Simulation summary

intermetallic ScHfCuZn [No. 99] / optB88-vdW / unit cell volume (Z = 1): 70.75 Å³ / volume per atom: 17.69 Å³
As2O3 [No. 5] / r2SCAN+rVV10 / unit cell volume: 165.0 Å³ / number of atoms in the cell: 10 / volume per atom: 16.50 Å³
Tb2Ir2Ge [C2/c] / r²SCAN / unit cell volume: 402.0 Å³ / number of atoms in the cell: 20
intermetallic V2Ir [No. 139] / HSE / unit cell volume (Z = 2): 79.23 Å³
SrHOBr [No. 12] / HSE / unit cell volume (16 atoms): 338.6 Å³
Mn3Sb2As [Cmcm] / r²SCAN / unit cell volume (Z = 4): 484.6 Å³
iron technetium fluoride FeTcF7 [No. 20] / r2SCAN+U+rVV10 / unit cell volume: 436.3 Å³ / number of formula units Z: 4
Cu2ICl [No. 115] / GFN1-xTB (tight binding) / unit cell volume: 100.2 Å³ / number of formula units Z: 1
tantalum zirconium nitride TaZrN [No. 129] / PET-OMAD-S (machine-learned potential) / unit cell volume (6 atoms): 87.22 Å³
TaNb3Te8 [P-6m2] / r2SCAN+rVV10 / unit cell volume: 330.2 Å³ / number of formula units Z: 1
HfTiGeSi3 [No. 5] / r²SCAN / unit cell volume: 185.6 Å³ / number of atoms in the cell: 12 / volume per atom: 15.47 Å³
cesium thallium indium chloride Cs2TlInCl6 [No. 123] / PET-OMAD-S (machine-learned potential) / unit cell volume (10 atoms): 320.4 Å³